Calculated properties

BaGa3 (P63/mmc) was studied in PET-OMat-S (machine-learned potential), where its elastic stiffness constant C11 equals 50.40 GPa, its elastic stiffness constant C12 equals 51.53 GPa, its elastic stiffness constant C13 equals 12.84 GPa, its elastic stiffness constant C33 equals 77.47 GPa and its elastic stiffness constant C44 equals 10.96 GPa.
Within SOGGA11, the barium uranium copper oxide Ba2UCuO6 (Fm-3m, No. 225) (remark: doubtful: the cell is unstable against strain in DFT) is found to have an elastic stiffness constant C11 of 10.20 GPa, an elastic stiffness constant C12 of 115.8 GPa and an elastic stiffness constant C44 of 40.02 GPa.